DFT-r2SCAN predicts that KAgF₃ (potassium silver trifluoride) in Pnma, no. 62 has a mean on-site force constant Φ_ii of K of 33 N/m, a mean on-site force constant Φ_ii of Ag of 232 N/m and a mean on-site force constant Φ_ii of F of 70 N/m.
DFT-r2SCAN predicts that LiLaTiO4 in P4/nmm has a mean on-site force constant Φ_ii of Li of 63 N/m, a mean on-site force constant Φ_ii of La of 204 N/m, a mean on-site force constant Φ_ii of Ti of 442 N/m and a mean on-site force constant Φ_ii of O of 182 N/m.
r²SCAN+rVV10 gives TaAg₃S₄ in P4̄3m, no. 215 a mean on-site force constant Φ_ii of Ag of 66 N/m, a mean on-site force constant Φ_ii of Ta of 387 N/m and a mean on-site force constant Φ_ii of S of 152 N/m.
r²SCAN+U gives perovskite TiSmO₃ a mean on-site force constant Φ_ii of Sm of 205 N/m, a mean on-site force constant Φ_ii of Ti of 294 N/m and a mean on-site force constant Φ_ii of O of 166 N/m.
DFT-r2SCAN gives CuBSeS in Cc a mean on-site force constant Φ_ii of Cu of 84 N/m, a mean on-site force constant Φ_ii of B of 197 N/m, a mean on-site force constant Φ_ii of Se of 206 N/m and a mean on-site force constant Φ_ii of S of 225 N/m.
r²SCAN+U predicts that NiTi4(PO4)6 in R-3 has a mean on-site force constant Φ_ii of Ni of 133 N/m, a mean on-site force constant Φ_ii of Ti of 408 N/m, a mean on-site force constant Φ_ii of P of 984 N/m and a mean on-site force constant Φ_ii of O of 356 N/m.
DFT-r2SCAN predicts that MnCuAsS₄ in Imma, no. 74 has a mean on-site force constant Φ_ii of Cu of 74 N/m, a mean on-site force constant Φ_ii of Mn of 147 N/m, a mean on-site force constant Φ_ii of As of 104 N/m and a mean on-site force constant Φ_ii of S of 110 N/m.
DFT-r2SCAN gives SnHgCu₂SeS₃ in Cm, no. 8 a mean on-site force constant Φ_ii of Cu of 56 N/m, a mean on-site force constant Φ_ii of Hg of 65 N/m, a mean on-site force constant Φ_ii of Sn of 189 N/m, a mean on-site force constant Φ_ii of Se of 124 N/m and a mean on-site force constant Φ_ii of S of 129 N/m.
r²SCAN+rVV10 predicts that Al₂EuSe₄ in Cccm, no. 66 has a mean on-site force constant Φ_ii of Eu of 57 N/m, a mean on-site force constant Φ_ii of Al of 176 N/m and a mean on-site force constant Φ_ii of Se of 126 N/m.
r²SCAN+rVV10 gives MnSbSe₄ in P2/m, no. 10 a mean on-site force constant Φ_ii of Mn of 148 N/m, a mean on-site force constant Φ_ii of Sb of 141 N/m and a mean on-site force constant Φ_ii of Se of 91 N/m.
DFT-r2SCAN predicts that AgHf₂P₃O₁₂ in R3̄c, no. 167 has a mean on-site force constant Φ_ii of Ag of 33 N/m, a mean on-site force constant Φ_ii of Hf of 415 N/m, a mean on-site force constant Φ_ii of P of 1022 N/m and a mean on-site force constant Φ_ii of O of 356 N/m.
DFT-r2SCAN gives monoclinic strontium metaniobate a mean on-site force constant Φ_ii of Sr of 112 N/m, a mean on-site force constant Φ_ii of Nb of 501 N/m and a mean on-site force constant Φ_ii of O of 213 N/m.
r²SCAN+rVV10 predicts that In₂Zn₃Te₆ in R3, no. 146 has a mean on-site force constant Φ_ii of Zn of 80 N/m, a mean on-site force constant Φ_ii of In of 118 N/m and a mean on-site force constant Φ_ii of Te of 108 N/m.
r²SCAN+rVV10 gives Ba3BiO in Pm-3m a mean on-site force constant Φ_ii of Ba of 55 N/m, a mean on-site force constant Φ_ii of Bi of 46 N/m and a mean on-site force constant Φ_ii of O of 56 N/m.
DFT-r2SCAN predicts that TaMgLaSrO₆ in Pc, no. 7 has a mean on-site force constant Φ_ii of Sr of 120 N/m, a mean on-site force constant Φ_ii of La of 174 N/m, a mean on-site force constant Φ_ii of Mg of 170 N/m, a mean on-site force constant Φ_ii of Ta of 520 N/m and a mean on-site force constant Φ_ii of O of 190 N/m.
DFT-r2SCAN predicts that WNa₂Te₄O₁₂ in C2/c, no. 15 has a mean on-site force constant Φ_ii of Na of 47 N/m, a mean on-site force constant Φ_ii of W of 749 N/m, a mean on-site force constant Φ_ii of Te of 421 N/m and a mean on-site force constant Φ_ii of O of 215 N/m.